Calculated properties

| Formula | Theory | Binding energy [meV/Å²] | Spacing [Å] | Interface dipole [eV] |
|---|---|---|---|---|
| monolayer Mo0.5W0.5Se2 stacked on monolayer PbBi2Te4 | r2SCAN+rVV10 | 15.2 | 3.59 | -0.00681 |
| YOBr on Mo0.25W0.75Se2 | r2SCAN+rVV10 | 13.2 | 3.59 | -0.0691 |
| monolayer WTeS stacked on monolayer MoSi2N4 | r2SCAN+rVV10 | 19.74 | 3.242 | 0.151 |
| monolayer MgCl2 stacked on monolayer antimonene | r2SCAN+rVV10 | 8.37 | 3.91 | -0.0914 |
| monolayer ZrSe2 stacked on monolayer HfSe2 | r2SCAN+rVV10 | 13.79 | 3.423 | 0.032 |
| monolayer Mo0.25W0.75Te2 stacked on monolayer MoS2 | r2SCAN+rVV10 | 17.65 | 3.628 | -0.11 |
| PtSe2 on WSi2N4 | r2SCAN+rVV10 | 16.9 | 3.42 | 0.171 |
| monolayer SnS2 stacked on monolayer ZrNBr | r2SCAN+rVV10 | 12.8 | 3.45 | 0.0399 |
| monolayer MoSeTe stacked on monolayer Mo0.5W0.5Te2 | r2SCAN+rVV10 | 17.20 | 3.919 | -0.03 |
| monolayer BiOBr stacked on monolayer GaS | r2SCAN+rVV10 | 11.87 | 3.422 | -0.014 |
| AlOCl on GaS | r2SCAN+rVV10 | 11.2 | 3.35 | -0.0770 |
| ScOBr on WS2 | r2SCAN+rVV10 | 12.6 | 3.45 | -0.0503 |